Computed values

PET-MAD-S 1.6 (machine-learned potential) run on CuAu-ordered Ga2SbAs (No. 115) finished: conventional cell volume (4 atoms) = 103.1 Å³
r2SCAN run on orthorhombic CuSrBaSb2 (No. 36) finished: cell volume V (20 atoms) = 663.0 Å³
r2SCAN run on Ge3Si2C3 (Fmm2) finished: unit cell volume (32 atoms) = 427.7 Å³
CHGNet 0.3.0 (machine-learned potential) run on cubic W (No. 229) finished: cell volume = 32.32 Å³, number of atoms in the cell = 2
TM run on Ti3MoAl2 (P4/mmm) finished: unit-cell volume (Z = 1) = 95.51 Å³, volume per atom = 15.92 Å³
r2SCAN+U run on monoclinic CoMgCuO3 (No. 14) finished: cell volume V (24 atoms) = 230.6 Å³, volume per atom = 9.610 Å³
r2SCAN run on trigonal Al4LaKSi4 (No. 164) finished: unit cell volume (10 atoms) = 230.5 Å³, volume per atom = 23.05 Å³
r2SCAN+rVV10 run on C10H8Br2CdCl2N2 (P21/c) finished: conventional cell volume (Z = 2) = 661.5 Å³
PBEsol run on tetragonal Cr2CdSrO8 (No. 119) finished: volume of the conventional unit cell (24 atoms) = 337.0 Å³
rigid-ion Morse (force field) run on SrSiO3 (Pna21) finished: volume of the unit cell (20 atoms) = 359.2 Å³
PET-OMat-S (machine-learned potential) run on tetragonal VTiO4 (No. 119) finished: unit cell volume (Z = 2) = 139.3 Å³, volume per atom = 11.61 Å³
PBEsol run on rhombohedral PtZnP2 (No. 160) finished: cell volume (hexagonal axes) = 227.6 Å³, number of formula units Z = 3
r2SCAN+rVV10 run on triclinic C2H6PONSCl2 (No. 2) finished: volume of the unit cell = 356.4 Å³, number of atoms in the cell = 28
r2SCAN run on orthorhombic CrKBr3 (No. 62) finished: conventional cell volume (20 atoms) = 575.8 Å³
r2SCAN+rVV10 run on YNbPd2Se5 (Pmm2) finished: conventional cell volume (Z = 8) = 1605 Å³
PBEsol run on CoAlGe (I-4m2) finished: unit cell volume (Z = 2) = 85.84 Å³
r2SCAN+U run on monoclinic VFe3O6 (No. 12) finished: volume of the conventional unit cell = 876.8 Å³, number of formula units Z = 8
vdW-DF-C09 run on trigonal Hg2SSe (No. 156) finished: cell volume V = 447.5 Å³, number of atoms in the cell = 16, volume per atom = 27.97 Å³
LDA run on zincblende ZnS (No. 216) finished: unit cell volume = 148.4 Å³, number of formula units Z = 4
MACE-MPA-0 (machine-learned potential) run on rhombohedral SiSn (No. 160) finished: unit cell volume (hexagonal axes, 24 atoms) = 656.3 Å³
PET-OMat-S (machine-learned potential) run on monoclinic Al4GaYN6 (No. 8) finished: unit cell volume (Z = 2) = 286.8 Å³, volume per atom = 11.95 Å³
HSE12 run on tetragonal NiFeTi4 (No. 123) finished: volume of the conventional unit cell (6 atoms) = 84.81 Å³
SevenNet-l3i5 (machine-learned potential) run on LuTaO4 (Cmmm) finished: volume of the conventional unit cell = 156.1 Å³, number of formula units Z = 2
PBEsol run on monoclinic Sn2O3 (No. 14) finished: volume of the conventional unit cell = 278.2 Å³, number of formula units Z = 4
r2SCAN run on orthorhombic Hf2PdO6 (No. 62) finished: volume of the unit cell = 402.5 Å³, number of formula units Z = 4, volume per atom = 11.18 Å³
LDA run on HfPdZn2 (F-43m) finished: volume of the unit cell (Z = 4) = 240.4 Å³
HSE06 run on orthorhombic ZnSrSiS4 (No. 40) finished: cell volume = 651.8 Å³, number of formula units Z = 4, volume per atom = 23.28 Å³
r2SCAN run on hexagonal AlInO2 (No. 194) finished: conventional cell volume = 93.75 Å³, number of formula units Z = 2, volume per atom = 11.72 Å³
r2SCAN+rVV10 run on orthorhombic SrKI3 (No. 62) finished: unit-cell volume = 870.6 Å³, number of atoms in the cell = 20
WC run on ReAlSi (I4mm) finished: unit cell volume = 81.03 Å³, number of atoms in the cell = 6
r2SCAN run on KBaMg2Si2 (P4mm) finished: cell volume (6 atoms) = 168.8 Å³
LDA run on Ga2BiAsO8 (Cmmm) finished: unit cell volume (Z = 2) = 253.3 Å³